According to r2SCAN+U+rVV10, KMnAcCl6 in P-31c has a magnetic moment of 0.00 μB per atom.
At the DFT-r2SCAN level, Ti3Ru4Al in R-3m shows a mean Bader effective charge Q_B of Ti of 1.45 e, a mean Bader effective charge Q_B of Ru of -1.55 e and a mean Bader effective charge Q_B of Al of 1.83 e.